Computed values

crystal	space group	case	functional	remark	result
C$_9$H$_8$MgN$_2$O$_6$	Cc	-	r2SCAN+rVV10	-	elastic constant (C44) 8.1 GPa; elastic constant (C55) 9.3 GPa; elastic constant (C66) 12.7 GPa; elastic constant (C15) 4.5 GPa; elastic constant (C25) 9.0 GPa; elastic constant (C35) 5.8 GPa
Ni$_5$CuZn$_3$	P$\bar{6}$2m	-	DFT (r2SCAN)	-	formation energy -0.08 eV per atom
amorphous Nb$_{0.69}$Ti$_{0.31}$O$_{2.345}$	-	-	r2SCAN+rVV10	a learned potential made the glass; this method failed its lab check; its conductivities tend to be low	Allen-Feldman thermal conductivity (600 K) 1.00 W/(m K)
MnCoPt$_6$Ni$_6$	Cm	-	DFT-PBEsol	-	volume 12.9 Å³ per atom
Cd0.25Mg0.75Se/InP on InP(110)	-	-	HSE06+SOC	-	hole barrier from the first layer into the second -1.054 eV; calculated first layer's gap 2.863 eV; calculated second layer's gap 1.384 eV
Sc$_2$CF$_2$	P$\bar{3}$m1	-	vdW-DF-cx	-	calculated smallest direct gap 1.379 eV
LaYMg$_6$	R$\bar{3}$m	-	DFT (r2SCAN)	-	shear modulus 28.5 GPa; Young's modulus 69.2 GPa; Poisson ratio 0.21; density 3.05 g/cm³; hydrostatic bulk modulus 40.2 GPa; universal anisotropy index 1.1
Mg2P2Se6	R-3	I on Se's site	DD-RSH-CAM	-	transition level above valence band (+1/0) 1.86 eV; transition level below conduction band (+1/0) 1.58 eV; transition level above valence band (0/-1) 2.18 eV; transition level below conduction band (0/-1) 1.26 eV
TlInTe$_2$(110) (I4/mcm) on top of KInTe$_2$(110) (I4/mcm), fit 2	-	-	r2SCAN+rVV10 with HSE06 band edges	-	valence offset (film less substrate) 0.589 eV; conduction offset (film less substrate) -0.108 eV
SrIrPdGaSn	P4/nmm	-	DFT (r2SCAN)	-	shear modulus 36.5 GPa; Young's modulus 97.1 GPa; Poisson ratio 0.33; density 9.11 g/cm³; hydrostatic bulk modulus 95.5 GPa; universal anisotropy index 0.20
TaRuPtCu	Pmmm	-	MACE-MPA-0 (machine-learned potential)	without LO-TO splitting	highest zone-center phonon 217 cm⁻¹
Cu$_2$Pd$_3$Te$_4$	P$\bar{3}$m1	-	r2SCAN+rVV10	-	density 8.57 g/cm³; energy above competing phases 24 meV/atom; cohesive energy 3.77 eV/atom; states at Fermi level 0.38 per eV per atom
Ga$_2$AlPAs$_2$	Cm	-	hybrid DFT (HSE06)	doubtful: it includes the strain energy of another functional's geometry	formation energy -0.54 eV per atom
MnNb$_4$S$_8$	P6$_3$/mmc	-	DFT (r2SCAN)	-	mean Bader charge (Mn) 1.28 e; mean Bader charge (Nb) 1.62 e; mean Bader charge (S) -0.97 e
Pd3Au2In2	R-3m	-	DFT (r2SCAN)	-	plasma frequency 6.64 eV; rms Fermi velocity 9.61 ×10⁵ m/s; resistivity times mean free path 11.1 ×10⁻¹⁶ Ω m²; lowest plasma frequency 5.79 eV; highest plasma frequency 7.02 eV; resistivity times mean free path along best axis 10.2 ×10⁻¹⁶ Ω m²
CaSn$_2$O$_4$	Imma	-	r2SCAN+SOC	-	undoped Seebeck coefficient with scattering by density of states (900 K) -602 μV/K
Zr$_4$Ni$_2$H$_9$	P$\bar{1}$	-	DFT (r2SCAN)	-	plasma frequency 2.09 eV; rms Fermi velocity 2.22 ×10⁵ m/s; resistivity times mean free path 27.0 ×10⁻¹⁶ Ω m²; lowest plasma frequency 1.91 eV; highest plasma frequency 2.29 eV; resistivity times mean free path along best axis 24.4 ×10⁻¹⁶ Ω m²
Pb$_2$As$_3$O$_6$Cl	Pnma	-	hybrid DFT (HSE06)	-	calculated band gap 4.56 eV
Fm-3m Ag(110) on P63mc AlN(11-20), fit 2	-	-	r2SCAN+rVV10	-	shortest distance across 2.25 Å; interface dipole 0.253 eV
C8H8N6NiS2	P21/c	-	r2SCAN+rVV10	-	electron mass (along b) 5.2 m_e
Au$_2$SnF$_8$	P$\bar{1}$	T = 300 K	r2SCAN+rVV10	-	median speed (heat carriers along the worst direction) 0.95 km/s; median lifetime (heat carriers along the worst direction) 5.9 ps
Rh$_4$Ir$_5$	I4/mmm	-	DFT (r2SCAN)	-	interband ε2 (3 eV) 16; interband ε2 (5 eV) 4.1
CeMn₄Al₈	I4/mmm	-	DFT (r2SCAN)	-	mean Bader basin volume (Ce) 20.4 Å³; mean Bader basin volume (Mn) 17.7 Å³; mean Bader basin volume (Al) 14.3 Å³
Sr$_2$Cu$_2$S$_3$	C2/m	-	r2SCAN shifted to the HSE06 gap	-	calculated onset above band gap 0.16 eV; onset of direct absorption at 10 per μm 3.07 eV; direct absorption at 589 nm 0.00 per μm; efficiency of an ideal solar cell 0.5 μm thick by direct absorption 11.6 %
FeTa$_2$S$_6$	Cm	-	r2SCAN+rVV10	-	mean on site force constant (Fe) 262 N/m; mean on site force constant (Ta) 352 N/m; mean on site force constant (S) 187 N/m
Ce$_2$HS$_2$F	P$\bar{6}$m2	-	DFT (r2SCAN)	-	electron effective mass 2.70 electron masses
CuSeO$_3$	C2/m	-	r2SCAN+U+rVV10	-	nearest neighbours (Se–O) 1.69 Å; nearest neighbours (Cu–O) 1.92 Å
YFe$_4$Si$_2$(130) slab	Pnnm	-	DFT (r2SCAN)	-	surface energy 1.89 J/m²
LaIr2B2	Fddd	gap: HSE06	Meep, on r2SCAN	-	mask's difference in best focus between two pitches 5.8 nm; contrast of the mask's dense lines 98.1 %
Pa-3 PdSb2(110) on Imma MgB7(011)	-	-	r2SCAN+rVV10	this method failed a lab check: work of separation	work of separation 2.21 J/m²
CdGa$_2$Se$_2$Te$_2$	C2	-	SCAN0	-	calculated band gap 2.75 eV
monoclinic HfO$_2$	-	(Al$_{Hf}$–F$_{O}$) defect complex	hybrid DFT (HSE06)	-	transition level above valence band (+1/0) 0.38 eV; transition level below conduction band (+1/0) 5.31 eV